First-principles data

Within r2SCAN+rVV10, KSrTbBr6 (space group P-31c) is found to have a m<sub>e</sub>* (DOS) of 6.4 mₑ, an effective DOS N<sub>c</sub> (T = 300 K) of 4.1e+20 cm⁻³, a gap to the next-higher conduction band of 0.00 eV, a hole mass of 3.1 mₑ, a hole density-of-states effective mass of 5.0 mₑ and an effective density of states in the valence band at 300 K of 2.8e+20 cm⁻³.
Within r²SCAN, CsPuSbO6 (space group Imma) is found to have a m<sub>e</sub>* (DOS) of 1.5 mₑ, an effective DOS N<sub>c</sub> (T = 300 K) of 4.6e+19 cm⁻³, an energy distance to the next-lowest conduction band with the same spin orientation of 0.14 eV, a hole mass of 7.0 mₑ, a hole density-of-states effective mass of 8.1 mₑ and an effective density of states in the valence band at 300 K of 5.8e+20 cm⁻³.
Within r2SCAN+rVV10, C<sub>15</sub>H<sub>8</sub>F<sub>2</sub>O (space group Pmn2<sub>1</sub>) is found to have a m<sub>e</sub>* (DOS) of 12 mₑ, an effective DOS N<sub>c</sub> (T = 300 K) of 1e+21 cm⁻³, a gap to the next-higher conduction band of 0.00 eV, a hole density-of-states effective mass of 20 mₑ, an effective density of states in the valence band at 300 K of 2.2e+21 cm⁻³ and an energy separation between the two highest valence bands of 0.00 eV.
Within r2SCAN+rVV10, Rb<sub>2</sub>SrUS<sub>4</sub> (space group P2/m) is found to have a m<sub>e</sub>* (DOS) of 2.3 mₑ, an effective DOS N<sub>c</sub> (T = 300 K) of 9e+19 cm⁻³, an energy distance to the next-lowest conduction band with the same spin orientation of 0.16 eV, an absolute energy difference between the majority- and minority-spin conduction band edges of 0.90 eV, a hole mass of 3.0 mₑ and a hole density-of-states effective mass of 3.1 mₑ.
CuP4S3Br (space group Cmce) was studied in r2SCAN+rVV10, where its m<sub>e</sub>* (DOS) equals 1.5 mₑ, its effective DOS N<sub>c</sub> (T = 300 K) equals 4.7e+19 cm⁻³, its gap to the next-higher conduction band equals 0.30 eV, its hole mass equals 3.3 mₑ, its hole density-of-states effective mass equals 3.5 mₑ and its effective density of states in the valence band at 300 K equals 1.7e+20 cm⁻³.
Within r2SCAN+rVV10, KCrP<sub>2</sub>Se<sub>3</sub>S<sub>4</sub> (space group C2) is found to have a m<sub>e</sub>* (DOS) of 5.7 mₑ, an effective DOS N<sub>c</sub> (T = 300 K) of 3.4e+20 cm⁻³, an energy distance to the next-lowest conduction band with the same spin orientation of 0.00 eV, a hole mass of 1.4 mₑ, a hole density-of-states effective mass of 5.5 mₑ and an effective density of states in the valence band at 300 K of 3.3e+20 cm⁻³.
Within r2SCAN+rVV10, Tl3HgNp3S8 (space group P-1) is found to have a m<sub>e</sub>* (DOS) of 2.9 mₑ, an effective DOS N<sub>c</sub> (T = 300 K) of 1.2e+20 cm⁻³, an energy distance to the next-lowest conduction band with the same spin orientation of 0.01 eV, an absolute energy difference between the majority- and minority-spin conduction band edges of 0.91 eV, a hole mass of 2.4 mₑ and a hole density-of-states effective mass of 2.5 mₑ.
Within r2SCAN+U, Li<sub>4</sub>MnPdO<sub>6</sub> (space group C2) is found to have a m<sub>e</sub>* (DOS) of 1.8 mₑ, an effective DOS N<sub>c</sub> (T = 300 K) of 5.8e+19 cm⁻³, an energy distance to the next-lowest conduction band with the same spin orientation of 0.14 eV, an absolute energy difference between the majority- and minority-spin conduction band edges of 0.16 eV, a hole mass of 3.5 mₑ and a hole density-of-states effective mass of 2.9 mₑ.